Within r2SCAN meta-GGA, hexagonal CaLa2Zn6 (space group P6/mmm, no. 191) is found to have a shear modulus μ of 24.1 GPa, a tensile modulus of 62.9 GPa, a Poisson's ratio of 0.30, a mass per unit volume of 5.85 g/cm3, a bulk modulus −V(∂P/∂V) of 50.3 GPa and a universal elastic anisotropy index of 0.70.
Within r2SCAN meta-GGA, rhombohedral Ti8C4N (space group R-3m, no. 166) is found to have a shear modulus μ of 120 GPa, a tensile modulus of 296 GPa, a Poisson's ratio of 0.23, a mass per unit volume of 4.68 g/cm3, a bulk modulus −V(∂P/∂V) of 183 GPa and a universal elastic anisotropy index of 0.32.
orthorhombic YNiIr (space group Imma, no. 74) was studied in r2SCAN meta-GGA, where its shear modulus μ equals 65.1 GPa, its tensile modulus equals 173 GPa, its Poisson's ratio equals 0.33, its mass per unit volume equals 11.5 g/cm3, its bulk modulus −V(∂P/∂V) equals 171 GPa and its universal elastic anisotropy index equals 0.25.
Within r2SCAN meta-GGA, Sm3InS6 (space group Pnnm) is found to have a shear modulus μ of 40.5 GPa, a tensile modulus of 105 GPa, a Poisson's ratio of 0.29, a mass per unit volume of 5.63 g/cm3, a bulk modulus −V(∂P/∂V) of 83.4 GPa and a universal elastic anisotropy index of 0.08.
Within r2SCAN+rVV10, Rb3K2InBr6 (space group C2/m) is found to have a shear modulus μ of 7.5 GPa, a tensile modulus of 19.7 GPa, a Poisson's ratio of 0.31, a mass per unit volume of 3.42 g/cm3, a bulk modulus −V(∂P/∂V) of 17.3 GPa and a universal elastic anisotropy index of 4.2.
cubic CmAs (space group Fm-3m, no. 225) was studied in r2SCAN+rVV10, where its shear modulus μ equals 52.4 GPa, its tensile modulus equals 128 GPa, its Poisson's ratio equals 0.22, its mass per unit volume equals 10.4 g/cm3, its bulk modulus −V(∂P/∂V) equals 77.0 GPa and its universal elastic anisotropy index equals 0.88.
Within r2SCAN meta-GGA, tetragonal calcium lanthanum sulfide (CaLa2S4) (space group I-42d, no. 122) is found to have a shear modulus μ of 35.5 GPa, a tensile modulus of 90.4 GPa, a Poisson's ratio of 0.28, a mass per unit volume of 4.49 g/cm3, a bulk modulus −V(∂P/∂V) of 67.0 GPa and a universal elastic anisotropy index of 0.26. Experiment gives CaLa2S4 (I-43d) a Poisson's ratio of 0.25. Experiment gives CaLa2S4 (Th3P4 type, I-43d) a density of 4.52 g/cm³ (X-ray). Experiment gives CaLa2S4 (phase not stated) a Young's modulus of 96 GPa (described as glass-ceramic).
rhombohedral MgNiGa6 (space group R-3m, no. 166) was studied in r2SCAN meta-GGA, where its shear modulus μ equals 26.3 GPa, its tensile modulus equals 70.0 GPa, its Poisson's ratio equals 0.33, its mass per unit volume equals 5.87 g/cm3, its bulk modulus −V(∂P/∂V) equals 66.5 GPa and its universal elastic anisotropy index equals 1.6.